DFT results

Compound & Symmetry & Functional & Result \\
\hline
Sn5Pb4Si & R3m & rSCAN & unit cell volume (hexagonal axes) 1086 Å³; number of formula units Z 3 \\
Rb4CaCl6 & R-3c & r²SCAN+rVV10 & unit cell volume (hexagonal axes) 2097 Å³; number of formula units Z 6 \\
Cd4TeS3 & P-43m & DFT-PBE & unit cell volume 230.3 Å³; number of formula units Z 1 \\
CaTiPt2Sn & I-4m2 & DFT-PBEsol & unit cell volume 202.7 Å³; number of atoms in the cell 10 \\
Sn7Ge & P-43m & PET-OMAD-S (machine-learned potential) & unit cell volume 265.5 Å³; number of formula units Z 1 \\
CSi2 & I41/amd & DFT-r2SCAN & unit cell volume (12 atoms) 157.0 Å³ \\
TaMo7 & P4/mmm & BLYP & unit cell volume (Z = 1) 133.8 Å³ \\
Ti2PS2 & C2/m & DFT (LDA) & unit cell volume 163.7 Å³; number of atoms in the cell 10; volume per atom 16.37 Å³ \\
calcium fluorosilicate & Fm-3m & r²SCAN+rVV10 & unit cell volume (Z = 4) 482.2 Å³ \\
GaAlN2 & R-3m & DFT-r2SCAN & unit cell volume (hexagonal axes) 105.9 Å³; number of atoms in the cell 12; volume per atom 8.823 Å³ \\
SrCaO2 & P4/mmm & DFT (LDA) & unit cell volume (4 atoms) 59.44 Å³ \\
scacchite (MnCl2) & R-3m & DFT-PBE & unit cell volume (hexagonal axes) 237.9 Å³; number of atoms in the cell 9 \\
Mg4Ni3Cu & C2/m & DFT-PBEsol & unit cell volume (Z = 2) 223.6 Å³ \\
SrAg5 & P6/mmm & DFT-PBEsol & unit cell volume (Z = 1) 125.1 Å³ \\
Li2CuAl2 & I41/amd & DFT-PBE & unit cell volume 323.4 Å³; number of formula units Z 4 \\
BiGa2AlN4 & I-4 & r²SCAN-L & unit cell volume 210.5 Å³; number of formula units Z 2 \\